When orthorhombic CsH2SI [Pmma] is calculated with DFT-PBEsol, the theoretical smallest direct gap is 3.857 eV.
We ran DFT (r2SCAN) on La3Ni4Ga2 [C2/m] (+1.6% biaxial strain in the (100) plane) and found that its longest distance from Ni to its first shell of neighbours is 3.252 Å and its strain normal to the (100) plane is -2.111 %.
We ran PET-MAD-S 1.6 (machine-learned potential) on monoclinic Li2LaInTe4 [P2/m] and found that its lowest optical phonon at the zone centre (negative if imaginary) is 33.77 cm⁻¹.
We ran r²SCAN+rVV10 on c-BAs and found that its cohesive energy is 4.80 eV per atom.
When monoclinic Ba8Rh2O [C2/m] is calculated with r²SCAN+rVV10, the shear modulus is 5.6 GPa, the Young's modulus is 14.9 GPa, the Poisson ratio is 0.33, the density is 4.60 g/cm³, the hydrostatic bulk modulus is 14.5 GPa and the universal anisotropy index is 4.3.
We ran DFT (r2SCAN) on Ba2Ir5B4 [Fmmm] and found that its theoretical band gap is 0.0 eV.
When tetragonal Ti2ZnSn [I4/mmm] is calculated with DFT (r2SCAN), the electrons per atom (filled shells, Ti 3d) is 3.1, the band centre from the Fermi level (filled shells, Ti 3d) is -1.33 eV, the electrons per atom (filled shells, Zn 3d) is 9.9, the band centre from the Fermi level (filled shells, Zn 3d) is -7.47 eV, the electrons per atom (filled shells, Sn 5s) is 1.4 and the band centre from the Fermi level (filled shells, Sn 5s) is -8.35 eV.
We ran DFT (r2SCAN) on orthorhombic Y2CoRhGa [Imm2] and found that its nearest neighbours (Co–Rh) is 2.46 Å, its nearest neighbours (Co–Ga) is 2.52 Å and its nearest neighbours (Y–Co) is 2.85 Å.